Computed values

According to PET-OMat-S (machine-learned potential), MgNa2SiSe4 [I-42m] has a minimum optical phonon frequency ω_min at the Γ point (imaginary modes negative) of 56.38 cm⁻¹.

According to BEEF-vdW, Cs4BeAs2 [R-3m, No. 166] (at the lattice parameters of Cs4BeP2) has a minimum optical phonon frequency ω_min at the Γ point (imaginary modes negative) of 31.08 cm⁻¹.

At the PBEsol level, Zr3IrCu2Zn3 [P-62m] shows a minimum optical phonon frequency ω_min at the Γ point (imaginary modes negative) of 73.20 cm⁻¹.

At the r2SCAN level, AsGa2Al2N5 [R3m, No. 160] shows a minimum optical phonon frequency ω_min at the Γ point (imaginary modes negative) of -82.32 cm⁻¹.

According to PBEsol, Ge2N2O [I4/mmm] (remark: doubtful: two programs disagree under PBEsol) has a minimum optical phonon frequency ω_min at the Γ point (imaginary modes negative) of 68.08 cm⁻¹.

According to HSE03, ZrPtNi4 [F-43m] (at 2.5 GPa) has a minimum optical phonon frequency ω_min at the Γ point (imaginary modes negative) of 128.3 cm⁻¹.

At the SevenNet-0 (machine-learned potential) level, LaZrCo2Ge2 [P-3m1] shows a minimum optical phonon frequency ω_min at the Γ point (imaginary modes negative) of 68.45 cm⁻¹.

At the PET-OMat-S (machine-learned potential) level, Ba2Zn3 [P-3m1, No. 164] shows a minimum optical phonon frequency ω_min at the Γ point (imaginary modes negative) of 29.94 cm⁻¹.